First-principles data

Mo2AsS2(010) surface (P21/m), thickness t = 7.9 Å by PBEsol -> average DOS within approximately ±0.2 eV of the Fermi level 0.450 states/eV per atom
Ca4Ir2Ni2AlGa (C2) by HISS -> average DOS within approximately ±0.2 eV of the Fermi level 0.392 states/eV per atom